According to r2SCAN with spin–orbit coupling, RbTlPb<sub>2</sub>F<sub>6</sub> (Amm2) has a valence spin splitting of 26 meV, a valence spin splitting coefficient α of 0.32 eV Å, a conduction spin splitting of 5 meV and a conduction spin splitting coefficient α of 0.18 eV Å.
According to PBEsol, SrAuP (I-4m2) has a volume of 23 Å³ per atom.